Compound & Space group & Functional & Zr 4d partial density of states at the Fermi level per eV per Zr atom & Cu 3d partial density of states at the Fermi level per eV per Cu atom & B 2p partial density of states at the Fermi level per eV per B atom \\
\hline
ZrCuB & Cmcm & r²SCAN & 0.52 & 0.067 & 0.081 \\